Computed values

crystal & symmetry & case & functional & remark & result \\
\hline
ordered GeTe$_{0.8}$Se$_{0.2}$ & I4/mmm, tetragonal & - & r2SCAN+rVV10 & - & energy above the ground-state hull 70 meV/atom; cohesive energy per atom 3.34 eV atom⁻¹; D$_{calc}$ 6.24 g/cm³; heat of formation with spin-orbit effects included -0.027 eV atom⁻¹ \\
Cd2Hg3STe4 & R3m & - & DFT (LDA) & doubtful: it includes the strain energy of another functional's geometry & ΔE$_{f}$ -0.22 eV atom⁻¹ \\
rock-salt ZrC & Fm-3m & dilute Cu solute & DFT-r2SCAN & it replaces C; with a chemical potential of -1.29 eV for the replaced atom & solution enthalpy referenced to the pure solute element 1.91 eV \\
HfB2O5 & P21/c & temperature: 300 & Boltzmann equation in r2SCAN & - & average κ$_{L}$ at 300 K (BTE, r2SCAN) 13.16 W m-1 K-1; lowest principal lattice thermal conductivity at 300 K from the phonon Boltzmann equation with r2SCAN force constants 11.83 W m-1 K-1; anisotropy factor κ$_{lat}$(max)/κ$_{lat}$(min) at T = 300 K from the BTE with the r2SCAN meta-GGA 1.33; r2SCAN BTE mode-averaged phonon linewidth normalized by frequency at 300 K 0.87 %; off-diagonal fraction κ$_{OD}$/κ$_{L}$ at 300 K (BTE, r2SCAN) 3.53 % \\
BaZrTeO6 & P312 & neutral O vacancy & DFT-r2SCAN & - & ΔM$_{tot}$ per vacancy 0.00 Bohr magnetons \\
Rb2TeI6 & Fm-3m & - & DFT-PBEsol & - & ⟨ε$_{∞}$⟩ 5.995; n$_{∞}$ (orientational average) 2.448; extraordinary minus ordinary refractive index 0.000 \\
a-SiO$_{2}$/largely crystalline HfO$_{2}$ with a layer of (Sc,Mg)O$_{x}$, Sc:Mg = 75:25 & - & - & DFT-r2SCAN & a learned potential made the glass & threshold voltage shift -0.183 V; thickness gain 1.967 Å; ΔE per cation vs. crystalline oxide 0.240 eV \\
AuBe$_{2}$GaSe$_{4}$ & I-42m, tetragonal & - & PBEsol+D3(BJ) & - & ΔE$_{f}$ -0.45 eV atom⁻¹ \\
Ba$_{0.5}$Pb$_{0.5}$Zr$_{0.5}$Sn$_{0.5}$O$_{3}$/BaZrO$_{3}$ heterojunction, strained to Ba$_{0.5}$Pb$_{0.5}$Zr$_{0.5}$Sn$_{0.5}$O$_{3}$ (001) & - & - & a dielectric-dependent hybrid+SOC & - & VBO (Ba$_{0.5}$Pb$_{0.5}$Zr$_{0.5}$Sn$_{0.5}$O$_{3}$ relative to BaZrO$_{3}$) 0.515 eV; calculated bandgap of Ba$_{0.5}$Pb$_{0.5}$Zr$_{0.5}$Sn$_{0.5}$O$_{3}$ 4.588 eV; calculated bandgap of BaZrO$_{3}$ 5.260 eV \\
cubic BZO & Pm-3m, cubic & (210)-oriented surface & DFT-r2SCAN & - & surface energy γ 1.44 J m-2 \\
barium dihydride & Pnma, orthorhombic & T/K = 300 & DFT-r2SCAN & - & phonon frequency below which 50% of the heat is carried for a grain size of 100 nm 70 cm-1; phonon frequency below which 90% of the heat is carried for a grain size of 100 nm 103 cm-1 \\
K$_{2}$O$_{6}$TaW & Fm-3m, cubic & - & r2SCAN+U & - & ⟨q$_{Bader}$⟩(K) 0.84 e; ⟨q$_{Bader}$⟩(Ta) 2.91 e; ⟨q$_{Bader}$⟩(W) 2.97 e; ⟨q$_{Bader}$⟩(O) -1.26 e \\